DFT results

Compound & Space group & Case & Functional & Result \\
\hline
MgCdTe2 & P-4m2 & (100) surface, ending in MgTe over CdTe, from the bulk band edges & HSE06 & surface ionization energy 6.0 eV \\
ZnBeS₂ & - & (010) slab, about 12 Å thick ({10-10} on the underlying hexagonal axes), with Te for the outermost S & HSE06 & ionization potential 4.8 eV \\
LiSr₂AlC₄N₈ & C2/c & (111̄) face, top layer 2 Sr, then N, from the bulk band edges & r2SCAN & surface ionization energy 5.1 eV \\
pekovite (SrSi₂B₂O₈) & - & (101) face, top layer half a plane of O, then Sr, from the bulk band edges & r2SCAN & surface ionization energy 7.0 eV \\
La2W2O9 & P-1 & (100) surface, ending in half a plane of O over half a plane of O and O, from the bulk band edges & r2SCAN & surface ionization energy 7.4 eV \\
tellurium dioxide & P1̄ & (100) face, top layer TeO, then O, from the bulk band edges & r2SCAN+rVV10 & surface ionization energy 5.9 eV \\
InBa₂SbSe₅ & Cmc2₁ & (010) face, top layer Se, then Se, from the bulk band edges & HSE06 & surface ionization energy 5.8 eV \\
LuCoO3 perovskite & Pnma & (100) surface, 8.1 Å film & HSE06 & surface ionization energy 6.8 eV \\
LaSiO₃F & P6̄2c & (101̄2) face, top layer F, then SiO₂, from the bulk band edges & r2SCAN & surface ionization energy 7.3 eV \\
monoclinic wolframite-type copper tungstate & - & (110) face, top layer O, then O, from the bulk band edges & r2SCAN & surface ionization energy 7.7 eV \\
ZnRaCl₂F₂ & Cmc2₁ & (010) face & r2SCAN & surface ionization energy 7.4 eV \\
GaMg₂AgSe₄ & I4̄2m & (110) face, top layer AgGaSe₂, then Se, from the bulk band edges & r2SCAN+rVV10 & surface ionization energy 6.2 eV \\
SnBeAg₂Se₄ & I4̄2m & (001) face & r2SCAN+rVV10 & surface ionization energy 4.9 eV \\
MnMg₆S₈ & Fm3̄m & (110) face, top layer half a plane of S, then half a plane of Mg, half a plane of S and Mg₂MnS₄, from the bulk band edges & HSE06 & surface ionization energy 6.2 eV \\
CaK₂Br₄ & C2/m & (100) face, 12.2 Å film & r2SCAN+D3(BJ)-ATM & surface ionization energy 6.4 eV \\
Al₅P₂Sb₃ & R3m & (112̄0) face, 8.3 Å film & HSE06 & surface ionization energy 5.5 eV \\